AgGaSeTe (I212121, #24) / BEEF-vdW / volume of the conventional unit cell (16 atoms) 470.8 Å³
Y2MgC2 (I4/mmm) / DFT (r2SCAN) / volume of the unit cell (Z = 2) 180.0 Å³